DFT results

Task: estimate the LDA result for ErKO2 (R-3m, no. 166).
Answer: degree of spin polarisation around EF -100 % and largest on-site spin moment 2.808 Bohr magnetons